{"formula": "Ca2SrCl6", "sg": "P-62m", "case": "same cell size and shape as Ca2SrBr6", "xc": "r²SCAN", "lowest zone-centre optic mode frequency (negative when imaginary) [1/cm]": -109.2}
{"formula": "CrWN2", "sg": "Cm", "case": "-0.75% biaxial strain in the (001) plane", "xc": "CHGNet 0.3.0 (machine-learned potential)", "mean atomic volume [Å³/atom]": 9.4}